Calculated properties

r2SCAN+SOC gives Nb2W5 in #166 a conventional cell volume (hexagonal axes) of 344.2 Å³ and a number of atoms in the cell of 21.